| crystal | symmetry | case | functional | result |
|---|---|---|---|---|
| WMoGe | R3m | - | DFT-r2SCAN | bulk resistivity at room temperature 64.0 μΩ-cm |
| L12 Pd₃Fe | - | (111)-oriented surface, slab thickness = 8.8 Å | DFT-PBEsol | vacuum work function 5.12 eV |